Calculated properties

## Li19Co12C2 in Cmmm
a learned potential, on a structure that the potential relaxed and DFT didn't results
volume by a learned potential, on a structure that it relaxed and DFT didn't: 15.73 Å³ per atom
formation energy by a learned potential, on a structure that it relaxed and DFT didn't: 0.035 eV per atom
energy above rivals by a learned potential, on a structure that it relaxed and DFT didn't: 51 meV per atom

## Ho2TcH6 in Fm-3m
a learned potential, on a structure that the potential relaxed and DFT didn't results
volume by a learned potential, on a structure that it relaxed and DFT didn't: 9.60 Å³ per atom
formation energy by a learned potential, on a structure that it relaxed and DFT didn't: -0.568 eV per atom
energy above rivals by a learned potential, on a structure that it relaxed and DFT didn't: 19 meV per atom